Calculated properties

KSmS2 (space group R-3m) was studied in DFT-r2SCAN, where its unit-cell volume (hexagonal axes, Z = 3) equals 328.3 Å³.
orthorhombic ScCrHfO5 (space group Cmc2_1, no. 36) was studied in DFT-PBE, where its unit cell volume (Z = 4) equals 411.5 Å³ and its volume per atom equals 12.86 Å³.
Within DFT-r2SCAN, tetragonal Ga2AlN3 (space group I-4m2, no. 119) is found to have a unit cell volume of 132.6 Å³, a number of atoms in the cell of 12 and a volume per atom of 11.05 Å³.
Within DFT-HSE06, CaFe2O4 (space group Cmc21) is found to have a cell volume of 753.2 Å³ and a number of formula units Z of 8.
tetragonal In2GaAl2N5 (space group I-4m2, no. 119) was studied in DFT-r2SCAN, where its cell volume V equals 250.1 Å³ and its number of formula units Z equals 2.
Mg5NbRh6 (space group Cmmm) was studied in DFT-r2SCAN, where its volume of the unit cell (24 atoms) equals 358.1 Å³.
Within r²SCAN+rVV10, trigonal Au2SbTe2 (space group P-3m1, no. 164) is found to have a conventional cell volume of 127.1 Å³ and a number of formula units Z of 1.
Within MACE-MPA-0 (machine-learned potential), cubic TiMo2Cu (space group F-43m, no. 216) is found to have a conventional cell volume (16 atoms) of 239.2 Å³.
Within DFT-r2SCAN, triclinic Fe2CoAs2P4 (space group P-1, no. 2) is found to have a unit cell volume of 242.5 Å³, a number of formula units Z of 2 and a volume per atom of 13.47 Å³.
Within r²SCAN+rVV10, orthorhombic Co2ZnB2 (space group Cmmm, no. 65) is found to have a conventional cell volume (Z = 2) of 89.30 Å³.
Co2RuGa4 (space group I4/mmm) was studied in DFT-r2SCAN, where its volume of the unit cell (14 atoms) equals 191.7 Å³.
Within DFT-r2SCAN, monoclinic FeIr2Ga4 (space group C2/m, no. 12) is found to have a unit cell volume of 208.7 Å³ and a number of formula units Z of 2.
Within DFT-PBE, orthorhombic FeCoB2 (space group Amm2, no. 38) is found to have a volume of the unit cell (Z = 2) of 63.40 Å³ and a volume per atom of 7.925 Å³.
Within DFT-PBE, trigonal Ga6AsP2Sb3 (space group P31m, no. 157) is found to have a volume of the conventional unit cell of 309.2 Å³ and a number of formula units Z of 1.
Within DFT-r2SCAN, Ta2WNb2MoC3N3 (space group Cm) is found to have a volume of the unit cell of 254.6 Å³ and a number of formula units Z of 2.
tetragonal Ni2AuAl (space group P4/mmm, no. 123) was studied in DFT (LDA), where its unit cell volume (4 atoms) equals 49.26 Å³.